DFT results

CdZn4O5 in I4/mmm | HSE | unit-cell volume: 212.7 Å³ | number of atoms in the cell: 20
InSr5 in C2/m | r²SCAN | unit-cell volume (12 atoms): 583.0 Å³
Cd3Zn5S8 in P3m1 | PET-MAD-S 1.6 (machine-learned potential) | unit-cell volume (16 atoms): 346.3 Å³
NbO5W in Amm2 | CHGNet 0.3.0 (machine-learned potential) | unit-cell volume: 200.2 Å³ | number of formula units Z: 2
As2Sb2TaZr3 in P-6m2 | GGA-PBEsol | unit-cell volume (16 atoms): 337.9 Å³
InS2Y in R-3m | HSE | unit-cell volume (hexagonal axes): 309.8 Å³ | number of formula units Z: 3
S2Sc5Se5 in C2/m | r2SCAN+rVV10 | unit-cell volume: 505.9 Å³ | number of formula units Z: 2
O6PtRuSr2 in C2/m | r²SCAN | unit-cell volume: 270.8 Å³ | number of atoms in the cell: 20